Simulation summary

* B12 H12 Np1 (P1, triclinic), 237Np Mössbauer spectrum: r2SCAN mean isomer shift against NpAl2 59 mm/s
* Cs2 K1 Np2 O7 (P-1, triclinic), 237Np Mössbauer spectrum: r2SCAN mean isomer shift against NpAl2 -46 mm/s